Calculations on hole-type charge carriers in Cu3S2Se2Ta (No. 35) with HSE06+SOC yield a (S²σ/τ)_max at T = 300 K of 14 ×10¹⁰ W/(m K² s), a (S²σ/τ)_max at T = 600 K of 37 ×10¹⁰ W/(m K² s) and a (S²σ/τ)_max at T = 900 K of 55 ×10¹⁰ W/(m K² s).
Calculations on hole-type charge carriers in CdSeTeZn (No. 24) with HSE06+SOC yield a (S²σ/τ)_max at T = 300 K of 5.6 ×10¹⁰ W/(m K² s), a (S²σ/τ)_max at T = 600 K of 18 ×10¹⁰ W/(m K² s) and a (S²σ/τ)_max at T = 900 K of 36 ×10¹⁰ W/(m K² s).
Calculations on hole-type charge carriers in Na4O12Ti5 (No. 12) with HSE06+SOC yield a (S²σ/τ)_max at T = 300 K of 11 ×10¹⁰ W/(m K² s).
Calculations on hole-type charge carriers in stannite CuInS4Zn2 (No. 121) with r2SCAN+SOC (remark: The undoped crystal's own electrons and holes change the coefficient by 10 μV/K or more up to 10¹⁸ per cm³ at 900 K, and the second set's often at heavier doping and lower temperature too. Those values hang on the gap, and on giving electrons and holes the same relaxation time. r2SCAN usually makes a gap too narrow. HSE06 gives these bands a gap of 2.04 eV) yield a peak thermoelectric power factor per relaxation time at 300 K for a thermopower magnitude of 100 μV/K or more of 19 ×10¹⁰ W/(m K² s).